Compound & Symmetry & Case & Functional & Result \\
\hline
intermetallic RhPtZn₃Sn₂ & P6₃/mmc & - & DFT (r2SCAN) & second-order elastic constant C11 174 GPa; second-order elastic constant C12 106 GPa; second-order elastic constant C13 89.8 GPa; second-order elastic constant C33 207 GPa; second-order elastic constant C44 46.8 GPa \\
BaSe₂ (barium diselenide) & C2/c & - & r2SCAN+rVV10 & Ba root mean square displacement (1D RMSD) at 0 K 0.042 Å; Se root mean square displacement (1D RMSD) at 0 K 0.050 Å \\
K2NiF4-type caesium tetrachlorocadmate & I4/mmm & - & r2SCAN+rVV10 & nearest-neighbour Cd–Cl distance 2.60 Å; nearest-neighbour Cs–Cl distance 3.43 Å \\
CsNa2Sb & R-3m & - & hybrid DFT (HSE06) & density 3.181 g cm⁻³; average nearest-neighbor distance 3.298 Å; lattice parameter along the a axis 5.360 Å; c-axis length 18.92 Å; average distance from the Sb site to its 6 nearest neighbors 3.150 Å \\
ferroelectric orthorhombic zirconium oxide & - & Zr-site As (As_Zr) & hybrid DFT (HSE06) & ε(+/-) − Ev 2.53 eV; Ec − ε(+/-) 2.98 eV \\
intermetallic LaNiPtAl₂ & P4/nmm & - & DFT (r2SCAN) & density of states at the Fermi level 0.71 per eV per atom \\
copper cadmium gallium selenide CuCd₂GaSe₄ & I-42m & - & GW (G0W0@r2SCAN) & Z_VBM 0.70; renormalisation factor Z at the conduction-band minimum 0.79 \\
intermetallic SrIr₂ & P6₃/mmc & - & DFT (r2SCAN) & plasma energy 4.05 eV; root-mean-square Fermi velocity 4.03 ×10⁵ m/s; product of resistivity and mean free path 12.9 ×10⁻¹⁶ Ω m²; ωp,min 3.98 eV; maximum plasma energy ħω_p 4.19 eV; product of resistivity and electron mean free path along the most favourable axis 12.4 ×10⁻¹⁶ Ω m² \\